Computed values

Task: estimate the PBE result for tetragonal Tl$_{2}$MnSnTe$_{4}$ (space group I$\bar{4}$2m, #121).
Answer: maximum on-site magnetic moment 4.20 μB, magnetic polarization J 0.00 T and FM stabilisation energy against the most favourable competing order -28 meV per magnetic atom